We ran DFT (r2SCAN) on Zn₅Mg₂S₅Te₂ in R3m and found that its cell volume (hexagonal axes) is 964.5 Å³ and its number of atoms in the cell is 42. We ran CHGNet 0.3.0+D3(BJ) (machine-learned potential) on SnO₂ in P3̄m1 and found that its unit cell volume (Z = 1) is 40.78 Å³. We ran r²SCAN+rVV10 on C₅H₉NO₄ in Ibam and found that its cell volume (152 atoms) is 1332 Å³. We ran DFT (r2SCAN) on Ti₂HfC₂N in P3m1 and found that its volume of the conventional unit cell is 64.31 Å³ and its number of atoms in the cell is 6.